r2SCAN+U gives Sr9Ni7O21 [R-3c, #167] (at a temperature of 300 K) a median heat-carrier MFP of 18 nm, a median vg of heat-carrying phonons of 3.0 km s⁻¹ and a median relaxation time of heat-carrying phonons of 6.6 ps.

DFT (r2SCAN) predicts that magnesium scandium sulfide [Fd-3m, #227] (at a temperature of 300 K) has a median heat-carrier MFP of 130 nm, a median vg of heat-carrying phonons of 3.2 km s⁻¹ and a median relaxation time of heat-carrying phonons of 27 ps.

r2SCAN+rVV10 predicts that spinel Lu2MgSe4 (at a temperature of 600 K) has a median heat-carrier MFP of 57 nm, a median vg of heat-carrying phonons of 1.8 km s⁻¹ and a median relaxation time of heat-carrying phonons of 27 ps.

r2SCAN+rVV10 gives CrTeS [P3m1, #156] (at a temperature of 300 K) a median heat-carrier MFP of 33 nm, a median vg of heat-carrying phonons of 1.9 km s⁻¹ and a median relaxation time of heat-carrying phonons of 13 ps.

r2SCAN+rVV10 gives Cd2SeS [I-42d, #122] (at a temperature of 300 K) a median heat-carrier MFP of 160 nm, a median vg of heat-carrying phonons of 1.9 km s⁻¹ and a median relaxation time of heat-carrying phonons of 81 ps.

r2SCAN+U predicts that BaNi2(AsO4)2 [R-3] (at 300 K) has a median heat-carrier MFP of 17 nm, a median vg of heat-carrying phonons of 2.6 km s⁻¹ and a median relaxation time of heat-carrying phonons of 6.3 ps.

DFT (r2SCAN) predicts that Li2CdSiO4 [Pnma, #62] (at a temperature of 300 K) has a median heat-carrier MFP of 60 nm, a median vg of heat-carrying phonons of 2.7 km s⁻¹ and a median relaxation time of heat-carrying phonons of 25 ps.

DFT (r2SCAN) predicts that ScNbNi2Sn2 [R3m, #160] (at a temperature of 300 K) has a median heat-carrier MFP of 60 nm, a median vg of heat-carrying phonons of 2.9 km s⁻¹ and a median relaxation time of heat-carrying phonons of 19 ps.

DFT (r2SCAN) gives Ti7TaC8 [Fm-3m] (at 600 K) a median heat-carrier MFP of 25 nm, a median vg of heat-carrying phonons of 4.4 km s⁻¹ and a median relaxation time of heat-carrying phonons of 6.1 ps.

DFT (r2SCAN) gives K2Ti(IO3)6 [R-3, #148] (at a temperature of 600 K) a median heat-carrier MFP of 4.9 nm, a median vg of heat-carrying phonons of 1.9 km s⁻¹ and a median relaxation time of heat-carrying phonons of 2.3 ps.

DFT (r2SCAN) gives B2 TiRu (at a temperature of 300 K) a median heat-carrier MFP of 58 nm, a median vg of heat-carrying phonons of 3.0 km s⁻¹ and a median relaxation time of heat-carrying phonons of 19 ps.

r2SCAN+rVV10 gives AgAl3As2Te2 [P-4m2] (at 600 K) a median heat-carrier MFP of 6.2 nm, a median vg of heat-carrying phonons of 1.7 km s⁻¹ and a median relaxation time of heat-carrying phonons of 3.6 ps.

DFT (r2SCAN) gives magnesium metastannate [R3c, #161] (at a temperature of 600 K) a median heat-carrier MFP of 35 nm, a median vg of heat-carrying phonons of 3.9 km s⁻¹ and a median relaxation time of heat-carrying phonons of 8.7 ps.

DFT (r2SCAN) gives ramsdellite-type titanium(IV) oxide (at a temperature of 300 K) a median heat-carrier MFP of 24 nm, a median vg of heat-carrying phonons of 3.7 km s⁻¹ and a median relaxation time of heat-carrying phonons of 5.9 ps.

r2SCAN+U predicts that Cu2InCrO4 [P-3m1] (at 300 K) has a median heat-carrier MFP of 200 nm, a median vg of heat-carrying phonons of 3.3 km s⁻¹ and a median relaxation time of heat-carrying phonons of 57 ps.

r2SCAN+rVV10 gives BaSnP2Se8 [P-3, #147] (at a temperature of 300 K) a median heat-carrier MFP of 2.9 nm, a median vg of heat-carrying phonons of 1.5 km s⁻¹ and a median relaxation time of heat-carrying phonons of 2.2 ps.

r2SCAN+rVV10 gives defect chalcopyrite mercury selenogallate (at a temperature of 300 K) a median heat-carrier MFP of 94 nm, a median vg of heat-carrying phonons of 1.7 km s⁻¹ and a median relaxation time of heat-carrying phonons of 42 ps.

DFT (r2SCAN) gives La3GaO6 [Cmc21] (at 600 K) a median heat-carrier MFP of 20 nm, a median vg of heat-carrying phonons of 2.6 km s⁻¹ and a median relaxation time of heat-carrying phonons of 5.9 ps.

DFT (r2SCAN) gives strontium metagermanate [C2/c, #15] (at a temperature of 600 K) a median heat-carrier MFP of 2.0 nm, a median vg of heat-carrying phonons of 2.4 km s⁻¹ and a median relaxation time of heat-carrying phonons of 0.88 ps.

r2SCAN+U gives chromium(II) orthophosphate [P2_1/c, #14] (at a temperature of 300 K) a median heat-carrier MFP of 38 nm, a median vg of heat-carrying phonons of 3.1 km s⁻¹ and a median relaxation time of heat-carrying phonons of 9.1 ps.

DFT (r2SCAN) gives Gd3WO6Cl3 [P6_3/m, #176] (at a temperature of 600 K) a median heat-carrier MFP of 8.3 nm, a median vg of heat-carrying phonons of 2.5 km s⁻¹ and a median relaxation time of heat-carrying phonons of 3.3 ps.

r2SCAN+rVV10 gives BaTeS3 [Pnma, #62] (at a temperature of 300 K) a median heat-carrier MFP of 7.9 nm, a median vg of heat-carrying phonons of 1.7 km s⁻¹ and a median relaxation time of heat-carrying phonons of 4.2 ps.

DFT (r2SCAN) predicts that BaZn2Si2O7 [Cmcm, #63] (at a temperature of 600 K) has a median heat-carrier MFP of 11 nm, a median vg of heat-carrying phonons of 2.3 km s⁻¹ and a median relaxation time of heat-carrying phonons of 4.0 ps.

r2SCAN+U predicts that Fe(SeO4)F [P-1, #2] (at a temperature of 600 K) has a median heat-carrier MFP of 7.1 nm, a median vg of heat-carrying phonons of 2.7 km s⁻¹ and a median relaxation time of heat-carrying phonons of 2.6 ps.

DFT (r2SCAN) gives Sr4AlRuO8 [Cmmm, #65] (at a temperature of 600 K) a median heat-carrier MFP of 16 nm, a median vg of heat-carrying phonons of 3.5 km s⁻¹ and a median relaxation time of heat-carrying phonons of 4.8 ps.

r2SCAN+U predicts that Ba4CoNbO8 [Cmmm, #65] (at a temperature of 600 K) has a median heat-carrier MFP of 23 nm, a median vg of heat-carrying phonons of 2.5 km s⁻¹ and a median relaxation time of heat-carrying phonons of 7.7 ps.

r2SCAN+U gives WOF3 [P2_12_12_1, #19] (at a temperature of 300 K) a median heat-carrier MFP of 19 nm, a median vg of heat-carrying phonons of 1.8 km s⁻¹ and a median relaxation time of heat-carrying phonons of 9.8 ps.

r2SCAN+rVV10 gives CsTbS2 [R-3m, #166] (at a temperature of 300 K) a median heat-carrier MFP of 27 nm, a median vg of heat-carrying phonons of 1.9 km s⁻¹ and a median relaxation time of heat-carrying phonons of 13 ps.

DFT (r2SCAN) predicts that MgTe2O5 [Pbcn, #60] (at a temperature of 300 K) has a median heat-carrier MFP of 23 nm, a median vg of heat-carrying phonons of 2.3 km s⁻¹ and a median relaxation time of heat-carrying phonons of 9.5 ps.

r2SCAN+rVV10 predicts that Ba3Al2P4 [C2/c] (at 600 K) has a median heat-carrier MFP of 27 nm, a median vg of heat-carrying phonons of 2.3 km s⁻¹ and a median relaxation time of heat-carrying phonons of 10 ps.

DFT (r2SCAN) gives sulvanite copper niobium selenide [P-43m, #215] (at a temperature of 300 K) a median heat-carrier MFP of 91 nm, a median vg of heat-carrying phonons of 1.9 km s⁻¹ and a median relaxation time of heat-carrying phonons of 38 ps.

r2SCAN+U gives GaCr(BO3)2 [R-3, #148] (at a temperature of 300 K) a median heat-carrier MFP of 69 nm, a median vg of heat-carrying phonons of 4.8 km s⁻¹ and a median relaxation time of heat-carrying phonons of 13 ps.